When the (100) surface plane of BiSbTe3 [P2_1/m, No. 11] (top layer Te, then SbTe) is calculated with r2SCAN+rVV10, the surface energy is 0.38 J/m2.
We ran r2SCAN meta-GGA on diffusion of the N_S-V_S complex in zinc-blende ZnS [F-43m, No. 216] (charge state +1) and found that its migration barrier (in all three dimensions) is 2.84 eV and its top of the highest hop in which the guest moves is 2.84 eV.
We ran r2SCAN meta-GGA on the point defect V_Pt^0 in Ba5Pt2O9 [P321, No. 150] (2d site at (1/3, 2/3, 0.9), Pt-rich limit) and found that its formation energy is 4.23 eV.
When YAuGa6 [P4/mmm, No. 123] is calculated with r2SCAN meta-GGA, the colour CIELAB (L*) is 83, the colour CIELAB (a*) is 1, the colour CIELAB (b*) is -2 and the colour CIELAB (C*) is 2.
When the 193Ir Mössbauer resonance in WFeRhIr [I-4m2, No. 119] is calculated with r2SCAN meta-GGA, the isomer shift against Ir metal (Ir) is 1.05 mm/s.
We ran r2SCAN meta-GGA on TaW2Si6 [C222, No. 21] and found that its absorption of a small sphere in water (400 to 700 nm) is 6.6 μm²/μm³ and its absorption of a small sphere in water (700 to 1350 nm) is 2.4 μm²/μm³.
We ran r2SCAN meta-GGA on Ni3Si [Pm-3m, No. 221] and found that its mean on site force constant (Ni) is 185 N/m and its mean on site force constant (Si) is 131 N/m.
When the (210) surface plane of Zn2Ti3O8 [P4_332, No. 212] (top layer O (out of TiO), then O, Zn, TiO3, Ti (out of TiO) and 3 O) is calculated with r2SCAN meta-GGA, the theoretical gap at face is 2.03 eV.
We ran r2SCAN meta-GGA on Fe7Ni2 [P-3m1, No. 164] and found that its shear modulus is 88.6 GPa, its Young's modulus is 229 GPa, its Poisson ratio is 0.29, its density is 8.08 g/cm³, its hydrostatic bulk modulus is 186 GPa and its universal anisotropy index is 0.68.
We ran r2SCAN meta-GGA on Tl2BaTa2O7 [I4/mmm, No. 139] and found that its hole mass (in the ab plane) is 0.90 m_e and its hole mass (along c) is 8.9 m_e.
We ran LAK on BeMnS2 [I-42d] (remark: doubtful) and found that its mean electron effective mass is 2.52 m_e.
When BaOs4Sb12 skutterudite is calculated with r2SCAN meta-GGA, the unscreened plasma energy of free electrons is 1.98 eV, the lowest plasmon is 15.17 eV, the sunlight absorbed by an opaque piece is 57 %, the daylight through a 10 nm film is 20 % and the mean interband ε2 from 800 to 2500 nm is 7.6.
When the (0001) surface of MnNb4S8 [P63/mmc] (ending in Mn over 4 S) is calculated with r2SCAN meta-GGA, the work function is 3.21 eV.
We ran r2SCAN meta-GGA on the 119Sn Mössbauer resonance in MgNi4Sn6 [I-42m, No. 121] and found that its mean isomer shift against CaSnO3 or SnO2 is 2.03 mm/s.
When HfAlGe [Cmcm] is calculated with r2SCAN meta-GGA, the shear modulus is 68.3 GPa, the Young's modulus is 171 GPa, the Poisson ratio is 0.25, the density is 8.68 g/cm³, the hydrostatic bulk modulus is 110 GPa and the universal anisotropy index is 1.1.
We ran r2SCAN + SOC on conduction electrons in two-layer pseudowollastonite (CaSiO3) and found that its Seebeck coefficient at 600 K (doping 1e+18 per cm³) is -490 μV/K, its Seebeck coefficient at 600 K (doping 1e+19 per cm³) is -294 μV/K and its Seebeck coefficient at 600 K (doping 1e+20 per cm³) is -121 μV/K.
When pyrochlore Y2Pt2O7 (at 300 kelvin) is calculated with r2SCAN meta-GGA, the median free path (heat carriers) is 190 nm, the median speed (heat carriers) is 3.3 km/s and the median lifetime (heat carriers) is 60 ps.
When Na3ErSc2Se6 [C2/m, No. 12] is calculated with r2SCAN meta-GGA (remark: 4f levels left out), the energy above hull is 4 meV/atom and the density is 4.68 g/cm³.
We ran r2SCAN+rVV10 with HSE06 band edges on the Al(100)/Sr2TiO4(001) interface (remark: this method failed a lab check: a barrier's change between two metals on one substrate) and found that its electron barrier is -0.0917 eV and its hole barrier is 3.63 eV.
We ran r2SCAN+rVV10 on KZnBi [P6_3/mmc, No. 194] and found that its interband ε2 (3 eV) is 18 and its interband ε2 (5 eV) is 3.9.
We ran HSE06 hybrid DFT on the point defect C_i in B2CS [I-42d, No. 122] (remark: further charges may be stable) and found that its transition level above valence band (+1/0) is 0.91 eV and its transition level below conduction band (+1/0) is 1.31 eV.
We ran TPSS on LiIn2BiI6 [R3, No. 146] and found that its theoretical smallest direct gap is 1.854 eV.
When the GaSb/InSb0.0625As0.9375 interface, coherently strained to (001)-oriented GaSb is calculated with HSE06 + SOC, the electron barrier from the first layer into the second is -0.877 eV, the hole barrier from the first layer into the second is 0.496 eV, the theoretical first layer's gap is 0.589 eV and the theoretical second layer's gap is 0.208 eV.
When La2Si2O7(011) on tetragonal BaTiO3(110) is calculated with r2SCAN+rVV10 with HSE06 band edges, the valence offset (film less substrate) is -0.82 eV and the conduction offset (film less substrate) is 2.85 eV.